Calculated properties

Task: estimate the r2SCAN result for Sm₂PaPO₄ [No. 166].
Answer: energy above competing phases 30 meV/atom

Task: estimate the LDA result for CdSe [No. 225] (remark: doubtful: it includes the strain energy of another functional's geometry).
Answer: formation energy -0.43 eV per atom
When CdSe (α, P63mc) is measured, the formation enthalpy is -136.6 kJ/mol (298.15 K, emf).